At the GGA-PBEsol level, ScHf5N6 (scandium hafnium nitride) [C2/m, monoclinic] shows a magnetic moment of 0.00 μB/formula unit.

According to vdW-DF-C09, Rh4Co2In2BC [I4/mmm, tetragonal] (remark: another spin order may be lower) has a magnetic moment of 0.95 μB per formula unit.

At the HSE level, La4Ga6O15 (lanthanum gallium oxide) [Ima2, orthorhombic] shows a magnetic moment per formula unit of 0.00 μB.

At the HSE level, CsErS2 [P63/mmc] (remark: not the ground state) shows a magnetic moment per formula unit of 3.0 μB.

According to r²SCAN+rVV10, Sn5I12 (tin iodide) [P312, trigonal] has a magnetic moment of 0.00 μB/formula unit.

According to GGA-PBEsol, Cr2FeGaN (chromium iron gallium nitride) [P4/mmm, tetragonal] (remark: other calculations of this phase find no net moment) has a magnetic moment of 1.41 μB per formula unit.

At the r²SCAN+U level, Cs2U(BO3)2 [R-3m, rhombohedral] shows a magnetic moment of 2.00 μB/formula unit.

According to r²SCAN, intermetallic Dy3Hg2CdSn2 [Cmcm, orthorhombic] (remark: 4f moments left out) has a magnetic moment of 0.00 μB/formula unit.